Calculated properties

1. Cs$_{2}$CaMgF$_{6}$ (Fm$\bar{3}$m): HSE06 theoretical band gap 9.5 eV
2. TlCaHfF$_{7}$ (Cmcm): HSE06 theoretical band gap 6.8 eV